DFT results

- PdPO5H (No. 2): r2SCAN electron DOS effective mass 2.9 m_0, effective density of states in the conduction band at 300 K 1.2e+20 per cm³, energy separation between the two lowest conduction bands 0.20 eV, hole effective mass 2.8 m_0, hole DOS effective mass 3.5 m_0, hole effective density of states (Nv) at 300 K 1.7e+20 per cm³
- NpCd2CsBr8 (No. 147): r²SCAN+rVV10 shifted to the HSE06 gap refractive index in the long-wavelength limit 1.83, optical permittivity ε_opt 3.35, refractive index at 589 nm 1.87, long-wavelength birefringence 0.046, birefringence at 589 nm 0.055, Vd 27
- CoSrF4 (No. 40): r²SCAN+U size of the Co NMR quadrupolar coupling CQ 103 MHz, highest ν_NQR(Co) 22.1 MHz
- LaNiCuSn2 (P4/nmm): r2SCAN plasma energy 4.74 eV, root-mean-square Fermi velocity 6.44 ×10⁵ m/s, λ × ρ0 14.9 ×10⁻¹⁶ Ω m², minimum plasma frequency 3.94 eV, maximum plasma energy ħω_p 5.09 eV, resistivity scaling figure of merit ρλ for the best axis 12.7 ×10⁻¹⁶ Ω m²
- CaTeSe2 (No. 123): r²SCAN+rVV10 luminous transmittance of a 10 nm thick film 69 %, energy width ΔE of the hyperbolic window 0.00 eV, ⟨ε2^inter⟩ (800–2500 nm) 5.0
- RhPt5 (C2/m): PBEsol atomic volume 14.8 Å³ per atom
- CoTe6O13 (No. 2): r²SCAN+U electric field gradient Vzz at Co 8.28 ×10²¹ V/m², ηQ(Co) 0.54, size of the Co NMR quadrupolar coupling CQ 84.1 MHz, highest ν_NQR(Co) 17.5 MHz
- VTi2Te6 (No. 12): r²SCAN+rVV10 d ln M/d ln V 0.29, bulk modulus under hydrostatic loading 31.2 GPa
- SnZnSe2 (P63mc): r2SCAN calculated minimum direct band gap 0.961 eV
- GaCo2La (No. 166): MACE-MPA-0 (machine-learned potential) (remark: doubtful: it relaxed to a cell whose proportions differ from the given one's by over 8%) C44 21.46 GPa, polycrystalline Poisson's ratio ν (Hill average) 0.309, longitudinal wave velocity of the polycrystalline aggregate 4.290 km/s, polycrystalline shear wave velocity 2.257 km/s, Debye characteristic temperature from elastic data 283.6 K
- PdY2Ge (No. 38): r2SCAN R(450 nm) 46 %, R(550 nm) 48 %, R(633 nm) 48 %, R(650 nm) 46 %
- Cs5AsS4Br2 (No. 38): r²SCAN+rVV10 size of the Br NMR quadrupolar coupling CQ 28.7 MHz, highest ν_NQR(Br) 14.4 MHz
- SrCa2As2 (P-3m1), at 600 K: r²SCAN+rVV10 lattice thermal conductivity along the a axis within a single 100 nm grain 1.4 W/m-K, intragranular κ_lat along the b axis (grain size 100 nm) 1.4 W/m-K, intragranular κ_lat along the c axis (grain size 100 nm) 1.5 W/m-K
- LiGaTeS (Cc): r²SCAN+SOC valence-band spin splitting 13 meV, linear-in-k valence-band spin-splitting parameter 0.26 eV Å, spin splitting of the conduction band 35 meV, linear spin-splitting coefficient of the conduction band 0.58 eV Å
- BeZnPb2Sb3P (P1): r²SCAN+SOC electronic density of states near the Fermi level (within about 0.2 eV) 0.104 states/eV per atom
- Ru3Sc3Pa (No. 160): r2SCAN shortest Pa–Ru bond length 2.48 Å, shortest Sc–Ru bond length 2.70 Å
- Nb4Ru5Al (P4/mmm): LDA electronic density of states near the Fermi level (within about 0.2 eV) 0.911 states/eV per atom
- cubic SrS(100) with a cubic InAs(100) overlayer: r²SCAN+rVV10 work of separation 0.711 J m-2, shortest film–substrate distance 2.71 Å, interfacial dipole energy 1.45 eV
- Ir7Nb (No. 225), same cell size and shape as ZrIr7: r2SCAN electronic density of states near the Fermi level (within about 0.2 eV) 0.786 states/eV per atom
- GaMgAgSe3 (No. 8), vacancy on the Ga sublattice, in the growth regime where the defect forms most readily: r²SCAN+rVV10 with HSE06 band edges (remark: further charges may be stable) defect formation energy of the +1 charge state for EF at the valence band edge 2.08 eV, defect formation energy of the -1 charge state for EF at the valence band edge 2.56 eV, defect formation energy of the -2 charge state for EF at the valence band edge 3.08 eV, defect formation energy of the -3 charge state for EF at the valence band edge 4.57 eV
- ordered Mg0.25Zn0.75Se (No. 215), interstitial H atom: r²SCAN with HSE06 band edges transition level ε(−/+) measured from the VBM 1.73 eV, transition level ε(−/+) measured down from the CBM 0.90 eV
- Al3Ga2N3P2 (No. 160): r2SCAN atomic volume 14.2 Å³ per atom
- Pd2SrP2 (No. 123): PET-OMat-S (machine-learned potential) E_form -0.83 eV per atom
- AlZr3N (No. 63): r2SCAN net spin moment 0.00 μ_B/atom